Calculated properties

compound & system & theory & remark & result \\
\hline
amorphous Si3N4 & Si on N's site, mean over sites & HSE06 hybrid DFT & this method failed its lab check in oxides; a learned potential made the glass & effective correlation energy U (charge +1) 2.07 eV; effective correlation energy U (charge 0) -0.47 eV \\
a-HfSiO$_{4}$ & Sn$_{Si}$, ⟨…⟩ over sites & HSE06 hybrid DFT & this method failed its lab check; a learned potential made the glass & effective correlation energy U (charge -1) -0.84 eV \\